DFT results

Crystal	Symmetry	Theory	Volumetric mass density [g cm⁻³]	E_compound − E_competing phases [meV atom⁻¹]	Crystal binding energy relative to isolated atoms [eV per atom]	Total density of states (TDOS) at EF [per eV per atom]
HgTi3S4	P2, No. 3	DFT (r2SCAN)	5.30	67	4.68	0.38